At the r²SCAN level, Gd2Co7 (R-3m) shows an unscreened free-carrier plasma energy ħω_p of 2.68 eV, a lowest principal unscreened plasma frequency of 2.51 eV, a ħω of the lowest plasmon of 13.81 eV, a plasmonic quality factor −ε1/ε2 at 633 nm of 0.05, an αs (opaque sample) of 38 % and a T_lum (film thickness 10 nm) of 18 %. According to r²SCAN, Sr₂P₃ (Pnna, #52) has an unscreened free-carrier plasma energy ħω_p of 2.85 eV, a lowest principal unscreened plasma frequency of 0.77 eV, a ħω of the lowest plasmon of 1.27 eV, a transparency bandwidth above the plasmon resonance of 0.00 eV, an αs (opaque sample) of 64 % and a T_lum (film thickness 10 nm) of 52 %. At the r²SCAN level, Sr₂AuZn₃Sn₄ (P-4m2, #115) shows an unscreened free-carrier plasma energy ħω_p of 4.31 eV, a lowest principal unscreened plasma frequency of 3.36 eV, an αs (opaque sample) of 40 %, a T_lum (film thickness 10 nm) of 20 % and a ⟨ε2^inter⟩ (800–2500 nm) of 25. According to r²SCAN, Ba2SrAu3 (P-3m1) has an unscreened free-carrier plasma energy ħω_p of 4.03 eV, a lowest principal unscreened plasma frequency of 3.90 eV, a ħω of the lowest plasmon of 9.20 eV, a plasmonic quality factor −ε1/ε2 at 633 nm of 0.45, an αs (opaque sample) of 44 % and a T_lum (film thickness 10 nm) of 58 %.